Computed values

Cs2PbF8 [C2/m] was studied in r2SCAN shifted to the HSE06 gap, where its refractive index at 589 nm (along b) equals 1.34, its refractive index at 589 nm (perpendicular to the bc plane) equals 1.35 and its refractive index at 589 nm (along c) equals 1.38.

Within r2SCAN+U shifted to the HSE06 gap, Mn3CrSn2(PO4)6 [P1] is found to have a refractive index at 589 nm (at 55° from c) of 0.87, a refractive index at 589 nm (at 9° from a) of 1.01 and a refractive index at 589 nm (at 42° from c) of 1.78.

Cs2LiNp3O12 [R-3m] was studied in r2SCAN shifted to the HSE06 gap+SOC, where its refractive index at 589 nm (across c) equals 2.32 and its refractive index at 589 nm (along c) equals 2.05.

Within r2SCAN shifted to the HSE06 gap, Sr3PrRhO6 [R-3c] is found to have a refractive index at 589 nm (across c) of 2.07 and a refractive index at 589 nm (along c) of 2.20.

Rb3AuPb4 [Pmmn] was studied in r2SCAN shifted to the HSE06 gap+SOC, where its refractive index at 589 nm (along a) equals 3.07, its refractive index at 589 nm (along b) equals 3.56 and its refractive index at 589 nm (along c) equals 3.91.

Within r2SCAN+U+rVV10 shifted to the HSE06 gap, Rb2WBr2F4 [I4/mmm] is found to have a refractive index at 589 nm (across c) of 1.68 and a refractive index at 589 nm (along c) of 1.88.

CsEuI2Cl [P4/mbm] was studied in r2SCAN+rVV10 shifted to the HSE06 gap, where its refractive index at 589 nm (across c) equals 1.78 and its refractive index at 589 nm (along c) equals 1.74.

Within r2SCAN+rVV10 shifted to the HSE06 gap, RbZrCl5 [C2/c] is found to have a refractive index at 589 nm (at 5° from c) of 1.81, a refractive index at 589 nm (along b) of 1.92 and a refractive index at 589 nm (nearly perpendicular to the bc plane) of 1.92.

Within r2SCAN+rVV10 shifted to the HSE06 gap, GaNH2 [P3m1] is found to have a refractive index at 589 nm (across c) of 1.88 and a refractive index at 589 nm (along c) of 1.82.

KZnCrTe3 [P21/m] was studied in r2SCAN+rVV10 shifted to the HSE06 gap, where its refractive index at 589 nm (along b) equals 2.75, its refractive index at 589 nm (at 11° from c) equals 2.94 and its refractive index at 589 nm (at 31° from a) equals 3.28.

Within r2SCAN shifted to the HSE06 gap, Rb2PbU3O12 [R-3m] is found to have a refractive index at 589 nm (across c) of 2.10 and a refractive index at 589 nm (along c) of 2.18.

KTlZrTe3 [P21/m] was studied in r2SCAN+rVV10 shifted to the HSE06 gap, where its refractive index at 589 nm (along b) equals 2.75, its refractive index at 589 nm (at 29° from a) equals 3.24 and its refractive index at 589 nm (at 34° from c) equals 3.49.